First-principles data

compound; functional; remark; result
rhombohedral BaTiO3(11-20) covered by orthorhombic NdScO3(100); r2SCAN+rVV10; -; "W_sep 2.77 J/m2; minimum interfacial distance 2.01 angstrom; interface dipole Δ 0.08 eV"
cubic AlAs(100) covered by cubic MgO(100), lattice match 2; r2SCAN+rVV10; -; "W_sep 1.05 J/m2; minimum interfacial distance 1.83 angstrom; interface dipole Δ -2.56 eV"
hexagonal TaSi2(10-10) covered by cubic NiAl(110); r2SCAN+rVV10; -; "W_sep 2.93 J/m2; minimum interfacial distance 2.18 angstrom; contact potential across the interface 1.10 eV"
tetragonal ZnF2(100) covered by cubic KZnF3(110); r2SCAN+rVV10; -; "W_sep 1.10 J/m2; minimum interfacial distance 1.98 angstrom; interface dipole Δ -0.615 eV"
trigonal La2O2Se(01-11) covered by hexagonal YSi2(10-10); r2SCAN+rVV10; this method failed a lab check: work of separation; W_sep 0.75 J/m2
Fm-3m Cu(100) on Pnma Cd2GeAs4(100), fit 3; r2SCAN+rVV10; this method failed a lab check: work of separation; W_sep 1.76 J/m2
Fm-3m LiCl(100) on Pmc21 ScAlN2(100) [wurtzite (11-20)], fit 3; r2SCAN+rVV10; -; "W_sep 0.716 J/m2; minimum interfacial distance 1.91 angstrom; interface dipole Δ 0.369 eV"
R-3m CdCN2(11-20) on Pbcm CaNb2O4(010); r2SCAN+rVV10; -; "W_sep 1.19 J/m2; minimum interfacial distance 2.38 angstrom; interface dipole Δ 0.90 eV"
cubic Au(110) covered by cubic Bi2Ru2O7(110); r2SCAN+rVV10; -; "W_sep 1.21 J/m2; minimum interfacial distance 2.22 angstrom; contact potential across the interface -1.12 eV"
P42/mnm MgTa2O6(101) on R-3c Al2O3(01-12); r2SCAN+rVV10; -; "W_sep 1.65 J/m2; minimum interfacial distance 1.76 angstrom; interface dipole Δ 1.33 eV"
tetragonal FeNi(001) covered by cubic LaMg(100); r2SCAN+rVV10; -; "W_sep 3.06 J/m2; minimum interfacial distance 2.50 angstrom; contact potential across the interface -2.01 eV"
tetragonal ZnSiAs2(110) covered by cubic NiSi2(110); r2SCAN+rVV10; this method failed a lab check: work of separation; W_sep 1.54 J/m2
orthorhombic AlGaN2(100) [wurtzite (11-20)] covered by monoclinic La2Si2O7(011); r2SCAN+rVV10; -; "W_sep 1.51 J/m2; minimum interfacial distance 1.88 angstrom; interface dipole Δ -3.26 eV"
hexagonal Al5C3N(0001) covered by tetragonal MoSi2(110); r2SCAN+rVV10; this method failed a lab check: work of separation; W_sep 1.23 J/m2
cubic K2PtCl6(110) covered by cubic Pd(111), lattice match 3; r2SCAN+rVV10; this method failed a lab check: work of separation; W_sep 0.597 J/m2
cubic Ag2O(110) covered by tetragonal SnO2(100); r2SCAN+rVV10; -; "W_sep 1.37 J/m2; minimum interfacial distance 2.07 angstrom; interface dipole Δ 2.27 eV"
cubic NaBr(100) covered by cubic RuAl(100); r2SCAN+rVV10; this method failed a lab check: work of separation; W_sep 0.789 J/m2
Im-3m W(111) on P63/mmc CuS(0001); r2SCAN+rVV10; -; "W_sep 4.02 J/m2; minimum interfacial distance 2.27 angstrom; contact potential across the interface 0.57 eV"
Pm-3m YMg(111) on P-3c1 Mg4Ta2O9(0001); r2SCAN+rVV10; this method failed a lab check: work of separation; W_sep 2.37 J/m2
tetragonal TeO2(100) covered by rhombohedral HgIn(01-12); r2SCAN+rVV10; this method failed a lab check: work of separation; W_sep 0.716 J/m2
R-3c Ba3W2O9(01-12) on Pnma Sr3SiO(100); r2SCAN+rVV10; -; "W_sep 0.701 J/m2; minimum interfacial distance 2.46 angstrom"
orthorhombic Sb2Se3(100) covered by cubic InP(110), lattice match 2; r2SCAN+rVV10; -; "W_sep 0.291 J/m2; minimum interfacial distance 2.27 angstrom; interface dipole Δ 0.206 eV"
Bi(0001)–W-terminated WC(0001) interface; r2SCAN+rVV10; -; "W_sep 1.46 J/m2; equilibrium wetting angle θeq 0 °; separation between the metal and substrate slabs 2.64 angstrom"
cubic Mg2Sn(111) covered by rhombohedral GeSb2Te4(0001); r2SCAN+rVV10; -; "W_sep 0.48 J/m2; minimum interfacial distance 2.97 angstrom"